DFT results

- NaLiCa₂F₆ in #36: r2SCAN meta-GGA cell volume 530.4 Å³, number of formula units Z 4
- InGeSe₃ in #162: r2SCAN+rVV10 unit cell volume (10 atoms) 256.1 Å³
- Mg₅ZnO₆ in #115: rigid-ion Morse (force field) unit cell volume 178.6 Å³, number of atoms in the cell 12
- MgRuAs in P4/nmm: rMS-RPBEl volume of the conventional unit cell (Z = 2) 103.4 Å³, volume per atom 17.23 Å³
- YInAlN3 in I4mm: DFT (PBE) unit-cell volume 150.2 Å³, number of formula units Z 2, volume per atom 12.52 Å³
- Rh3P3I5Cl in P31m: r2SCAN+D3(BJ) conventional cell volume 298.1 Å³, number of formula units Z 1, volume per atom 24.84 Å³
- Ti4ZrSe10 in P-3m1: rev-vdW-DF2 unit cell volume 331.1 Å³, number of atoms in the cell 15, volume per atom 22.07 Å³
- C₆H₁₀N₃O₆PZn in #2: r2SCAN+rVV10 volume of the unit cell (Z = 2) 501.7 Å³